DFT results

Within r2SCAN+rVV10, Ba₁₁Sb₁₀ (No. 71) is found to have a mean energy for a set of vacant lattice sites of 0.86 eV.
Within DFT-r2SCAN, Pt₂Ge₃ (No. 62) is found to have a mean energy for a set of vacant lattice sites of 1.51 eV.
Within DFT-r2SCAN, Co4Ni3 (P63/m) is found to have a mean energy for a set of vacant lattice sites of 1.69 eV.
Within DFT-r2SCAN, SmCuAl (No. 189) is found to have a mean energy for a set of vacant lattice sites of 1.40 eV.
Within DFT-r2SCAN, NbMoSi (No. 189) is found to have a mean energy for a set of vacant lattice sites of 2.55 eV.